Computed values

Calculations on tetragonal Cs₂NiH₄ [I4/mmm, no. 139] with r2SCAN meta-GGA yield a density of 3.38 g/cm³, an energy above competing phases of -2 meV/atom and a cohesive energy of 2.44 eV/atom. Calculations on tetragonal LaFe₂Ge₂ [I4/mmm, no. 139] with DFT-LDA yield a density of 8.10 g/cm³ and a states at Fermi level of 0.67 per eV per atom. Calculations on orthorhombic Ru₂MnGe [Cmcm, no. 63] with r2SCAN meta-GGA yield a density of 10.20 g/cm³, an energy above competing phases of 50 meV/atom, a cohesive energy of 5.23 eV/atom and a states at Fermi level of 0.45 per eV per atom. With r2SCAN meta-GGA, we obtain for LiAlSi2S6 [Fdd2] a density of 2.09 g/cm³, an energy above competing phases of 63 meV/atom and a cohesive energy of 4.21 eV/atom. Calculations on cubic Ba₂HfGeO₆ [Fm3̄m, no. 225] with DFT (PBE) yield a density of 7.67 g/cm³, an energy above competing phases of 62 meV/atom and a cohesive energy of 6.00 eV/atom. Calculations on monoclinic YInCl₄ [C2/c, no. 15] with r²SCAN+rVV10 yield a density of 3.30 g/cm³, an energy above competing phases of 25 meV/atom and a cohesive energy of 4.17 eV/atom. Calculations on tetragonal Be₅As₂Se₂ [P4̄m2, no. 115] with r2SCAN meta-GGA yield a density of 4.11 g/cm³, an energy above competing phases of 8 meV/atom and a cohesive energy of 3.82 eV/atom. With r2SCAN meta-GGA, we obtain for ThOF2 [C2/m] a density of 8.58 g/cm³, an energy above competing phases of 48 meV/atom and a cohesive energy of 6.94 eV/atom. Experimentally, ThOF2 (phase not stated) has a density of 9.1 g/cm³. With r2SCAN meta-GGA, we obtain for Sr2CaNbN3 [Cmcm] a density of 4.34 g/cm³, an energy above competing phases of 62 meV/atom and a cohesive energy of 4.87 eV/atom. With r2SCAN meta-GGA, we obtain for Cs3NaPd2H4 [Cmcm] a density of 4.41 g/cm³, an energy above competing phases of 29 meV/atom and a cohesive energy of 2.35 eV/atom. With r2SCAN meta-GGA, we obtain for rhombohedral Bi₂Se₃ [R3̄c, no. 167] a density of 6.91 g/cm³, an energy above competing phases of 65 meV/atom and a cohesive energy of 2.80 eV/atom. Measurements on Bi2Se3 (R-3m) find a density of 7.51 g/cm³ (298 K) and a cohesive energy of 2.62 eV per atom (heats of formation). Calculations on tetragonal KTl₂MnCl₅ [P4/mmm, no. 123] with r²SCAN+rVV10 yield a density of 4.35 g/cm³, an energy above competing phases of 32 meV/atom and a cohesive energy of 3.33 eV/atom.